Computed values

crystal; symmetry; system; theory; remark; result
orthorhombic Ba2Ac2O4IBr; Amm2; -; r²SCAN; doubtful; directional harmonic mean hole mass ⟨1/mh*⟩⁻¹ 1.916 m0
rhombohedral Al4GaN5; R-3m; -; r²SCAN+D3(BJ); -; directional harmonic mean hole mass ⟨1/mh*⟩⁻¹ 0.936 m0
RbHgTlCl6; P312; -; HSE12s; doubtful; directional harmonic mean hole mass ⟨1/mh*⟩⁻¹ 4.199 m0
triclinic AgAuGa2Te4; P1; -; HSE; doubtful: it relaxed to a cell whose proportions differ from the given one's by over 8%; "directional harmonic mean hole mass ⟨1/mh*⟩⁻¹ 0.630 m0; mixing enthalpy with respect to P1 AuGaTe2 and P1 AgGaTe2 36.22 meV atom⁻¹"
trigonal RbAu3Te2; P-3m1; -; r²SCAN+rVV10; -; directional harmonic mean hole mass ⟨1/mh*⟩⁻¹ 0.449 m0
trigonal Cd2Be4S3Se3; P3m1; -; DFT-LDA; -; directional harmonic mean hole mass ⟨1/mh*⟩⁻¹ 0.588 m0
C10H14MgN4O8; P-1; at 2 GPa; r²SCAN+rVV10; doubtful; directional harmonic mean hole mass ⟨1/mh*⟩⁻¹ 4.382 m0
Sc2B2O4SeS; Cm; -; r²SCAN; doubtful; directional harmonic mean hole mass ⟨1/mh*⟩⁻¹ 0.808 m0